Simulation summary

Compound; Symmetry; Case; Functional; Result; measured
rhombohedral AgInS2; R-3m, no. 166; -; DFT-r2SCAN; "density 5.97 g/cm3; energy relative to competing phases 44 meV atom⁻¹; E_coh 3.33 eV per atom"; AgInS2 (chalcopyrite, I-42d): density 5 g/cm³ (low-temperature form)
orthorhombic Nb2IrB2; Cmmm, no. 65; -; DFT-PBE; "density 10.99 g/cm3; E_coh 7.46 eV per atom; total density of states (TDOS) at EF 0.47 per eV per atom"; -
orthorhombic SnO(CO3); Amm2, no. 38; -; r2SCAN+rVV10; "density 5.59 g/cm3; E_coh 5.10 eV per atom"; -
rhombohedral MnSi(BO3)2; R-3, no. 148; -; r2SCAN+U; density 3.84 g/cm3; -
trigonal Sc2Sb3Te3I9; P31m, no. 157; -; r2SCAN+rVV10; "density 5.14 g/cm3; energy relative to competing phases 7 meV atom⁻¹; E_coh 3.01 eV per atom"; -
hexagonal Ca3ThS4; P6_3/mmc, no. 194; -; r2SCAN+rVV10; "density 4.35 g/cm3; E_coh 5.51 eV per atom; total density of states (TDOS) at EF 0.034 per eV per atom"; -
hexagonal BaZnPb; P6_3/mmc, no. 194; -; DFT-r2SCAN; "density 6.87 g/cm3; energy relative to competing phases 19 meV atom⁻¹; E_coh 2.66 eV per atom; total density of states (TDOS) at EF 0.14 per eV per atom"; -
C; Fd-3m; +1.6% biaxial strain in the (001) plane; DFT-PBEsol; "density 3.450 g/cm3; mean nearest-neighbour distance 1.554 Å; shortest bond length from C to its first coordination sphere 1.554 Å; maximum distance from C to its first-shell neighbors 1.554 Å; strain component in the direction normal to (001) -0.419 %"; unstrained C (cubic, Fd-3m): density 3.51 g/cm³